{"formula": "CuAg₁₂Au₃", "sg": "P4/mmm, no. 123", "xc": "r²SCAN", "calculated band gap with spin-orbit coupling [eV]": 0.00}
{"formula": "Fe3Rh", "sg": "P4/mmm", "case": "(100) surface", "xc": "r²SCAN", "surface energy [J/m2]": 2.64}
{"formula": "Na₂Sn₃Br₈", "sg": "C2/m, no. 12", "xc": "r2SCAN+rVV10", "volume [Å³/atom]": 32.5}
{"formula": "Ag₅Li", "sg": "Pmmm, no. 47", "xc": "r²SCAN", "lowest optical phonon at the zone centre (negative if imaginary) [cm⁻¹]": 37.56}
{"formula": "ordered Rb₀.₅Li₀.₅IBr₃", "sg": "P1, no. 1", "xc": "r2SCAN+rVV10", "volume [Å³/atom]": 35.2}
{"formula": "Cs3HgF6", "sg": "P21/c", "xc": "r2SCAN shifted to the HSE06 gap", "refractive index at 589 nm (along b)": 1.82, "refractive index at 589 nm (at 5° from c)": 1.82, "refractive index at 589 nm (nearly perpendicular to the bc plane)": 1.89}
{"formula": "Ag2GeS3", "sg": "Cc", "xc": "r²SCAN", "powder d [pm/V]": 50.8, "largest d with pump and harmonic polarised alike [pm/V]": 89.4, "Miller ratio [pm/V]": 0.192}
{"formula": "EuNbF6", "sg": "R-3m", "xc": "r²SCAN", "mean Bader charge (Eu) [e]": 1.88, "mean Bader charge (Nb) [e]": 2.66, "mean Bader charge (F) [e]": -0.76}
{"formula": "Fe₅GeB₂", "sg": "I4/mcm, no. 140", "xc": "PBEsol+DMFT at 600 K with a fixed double counting", "magnetic ions' share of the states at the poorer edge of the gap by DMFT, taken as 0 if there is no gap or a wide band sets it [%]": 0.00, "mean lasting moment of the Fe atoms by DMFT [μB]": 1.14}
{"formula": "Sr2P2S6", "sg": "P21/c", "xc": "r²SCAN", "bulk modulus [GPa]": 32}
{"formula": "half-Heusler HfCoSb", "case": "gap: HSE06, wavelength: 248, period: 100, width: 30, height: 150", "xc": "r2SCAN with the gap of HSE06, with independent particles", "film's refractive index n at 248 nm": 2.68, "film's extinction coefficient k at 248 nm": 2.64}
{"formula": "Y₃Ag₄Ge₄", "sg": "Immm, no. 71", "xc": "r²SCAN", "plasma frequency [eV]": 2.95, "rms Fermi velocity [×10⁵ m/s]": 5.62, "resistivity times mean free path [×10⁻¹⁶ Ω m²]": 34.4, "lowest plasma frequency [eV]": 2.17, "highest plasma frequency [eV]": 3.73, "resistivity times mean free path along best axis [×10⁻¹⁶ Ω m²]": 24.0}
{"formula": "CsPbI₂F", "sg": "P4/mmm, no. 123", "xc": "r2SCAN+rVV10", "energy above hull [meV/atom]": 82, "cohesive energy [eV/atom]": 3.19, "density [g/cm³]": 5.22, "formation energy with spin-orbit coupling [eV/atom]": -1.592}
{"formula": "BaO₃", "sg": "Aea2, no. 41", "xc": "r²SCAN", "rms displacement along one axis at 298 K (Ba) [Å]": 0.113, "rms displacement along one axis at 298 K (O) [Å]": 0.139}
{"formula": "ferroelectric tin thiohypodiphosphate", "case": "p-type transport", "xc": "HSE06 + spin-orbit coupling", "Seebeck coefficient at 900 K (doping 1e+18 per cm³) [μV/K]": 748, "Seebeck coefficient at 900 K (doping 1e+19 per cm³) [μV/K]": 550, "Seebeck coefficient at 900 K (doping 1e+20 per cm³) [μV/K]": 352, "Seebeck coefficient at 900 K (doping 1e+21 per cm³) [μV/K]": 154}
{"formula": "ordered Mg₀.₂₅Zn₀.₇₅Se", "sg": "C2/m, no. 12", "xc": "HSE06", "mean distance from the Zn site to its 6 nearest neighbours [Å]": 2.694}